Crystal	Space group	Method	Result
tetragonal Nb3Si2 (niobium silicide)	P4/mbm	r2SCAN	ωp (E ∥ a) 4.5 eV; ħω_p,c 3.0 eV
tetragonal SrRu2B2 (strontium ruthenium boride)	I4/mmm	r2SCAN	plasma energy ħω_p 2.5 eV; RMS Fermi speed 0.30 ×10⁶ m/s; DOS at EF summed over both spin channels 0.43 per eV per atom; electron–phonon coupling constant λ 0.37; transport e-ph coupling strength (λtr) 0.35; median phonon energy weighted by α_tr²F(ω)/ω 18 meV
tetragonal Ni9Ge2S2	I-4m2	r2SCAN	plasma energy ħω_p 2.7 eV; RMS Fermi speed 0.25 ×10⁶ m/s; DOS at EF summed over both spin channels 0.57 per eV per atom; electron–phonon coupling constant λ 0.33; transport e-ph coupling strength (λtr) 0.39; median phonon energy weighted by α_tr²F(ω)/ω 16 meV
Nb3Ga2	P4/mbm	r2SCAN	ωp (E ∥ a) 3.1 eV; ħω_p,c 4.7 eV
orthorhombic EuAuGe (europium gold germanide)	Imm2	PBEsol	ωp for majority-spin electrons 1.9 eV; majority-spin density of states at the Fermi level 0.53 per eV per atom; λ (majority spin) 0.23; majority-spin transport electron-phonon coupling constant 0.24; ωp for minority-spin electrons 2.0 eV; density of states at the Fermi energy in the minority spin channel 0.15 per eV per atom
tetragonal Th-Au-Al compound ThAu2Al2	P4/nmm	r2SCAN	plasma energy ħω_p 4.6 eV; RMS Fermi speed 0.68 ×10⁶ m/s; DOS at EF summed over both spin channels 0.36 per eV per atom; electron–phonon coupling constant λ 0.33; transport e-ph coupling strength (λtr) 0.35; median phonon energy weighted by α_tr²F(ω)/ω 9.7 meV
cubic Ni-Zr-Al compound Ni2ZrAl	Fm-3m	r2SCAN	plasma energy ħω_p 4.5 eV; RMS Fermi speed 0.38 ×10⁶ m/s; logarithmic moment ωln of the Eliashberg function 8.7 meV; α²F(ω)/ω-weighted RMS phonon energy 12 meV; product λ⟨ω²⟩ of electron-phonon coupling strength and mean-square phonon energy 160 meV²; phonon energy at which the cumulative electron-phonon coupling λ(ω) reaches half its total 8.2 meV
L21 ScAg2In	-	r2SCAN	plasma energy ħω_p 4.7 eV; RMS Fermi speed 0.63 ×10⁶ m/s; logarithmic moment ωln of the Eliashberg function 9.3 meV; α²F(ω)/ω-weighted RMS phonon energy 14 meV; product λ⟨ω²⟩ of electron-phonon coupling strength and mean-square phonon energy 62 meV²; phonon energy at which the cumulative electron-phonon coupling λ(ω) reaches half its total 8.6 meV